Calculated properties

With G0W0@r²SCAN (with r²SCAN's spin-orbit coupling added), we obtain for n = 3 Ruddlesden–Popper O10Sr4Ti3 a calculated direct QP gap (G₀W₀+SOC) of 4.11 eV and a calculated offset of the smallest direct gap above the band gap in G0W0 with SOC of 0.40 eV.

With G0W0@r²SCAN (with r²SCAN's spin-orbit coupling added), we obtain for rhombohedral Se3TeW2 (R3m) a calculated direct QP gap (G₀W₀+SOC) of 1.39 eV and a calculated offset of the smallest direct gap above the band gap in G0W0 with SOC of 0.14 eV.

With G0W0@r²SCAN (with r²SCAN's spin-orbit coupling added), we obtain for Ga2TeSe (R3m) a calculated direct QP gap (G₀W₀+SOC) of 1.38 eV and a calculated offset of the smallest direct gap above the band gap in G0W0 with SOC of 0.00 eV.

Calculations on monoclinic Bi2CdS4 (C2/m) with G0W0@r²SCAN (with r²SCAN's spin-orbit coupling added) yield a calculated direct QP gap (G₀W₀+SOC) of 1.75 eV and a calculated offset of the smallest direct gap above the band gap in G0W0 with SOC of 0.18 eV.

Calculations on cubic LiSbZn (F-43m) with G0W0@r²SCAN (with r²SCAN's spin-orbit coupling added) yield a calculated direct QP gap (G₀W₀+SOC) of 1.48 eV and a calculated offset of the smallest direct gap above the band gap in G0W0 with SOC of 0.46 eV.